Simulation summary

Task: estimate the PBE result for SrBaTi2O6 [Fm-3m].
Answer: volume of the unit cell 507.3 Å³ and number of formula units Z 4

Task: estimate the HSE06 result for anhydrous magnesium chloride (MgCl2) [Pnma].
Answer: volume of the unit cell (12 atoms) 273.6 Å³ and volume per atom 22.80 Å³

Q: What does SOGGA11 give for PbGe2SSe2 [Imm2] (remark: doubtful: it relaxed to a cell whose proportions differ from the given one's by over 8%)?
A: The volume of the unit cell is 269.1 Å³ and the number of formula units Z is 2.

Q: What does OFR2 give for NbMo2C3 [P-62c]?
A: The volume of the unit cell (12 atoms) is 128.3 Å³.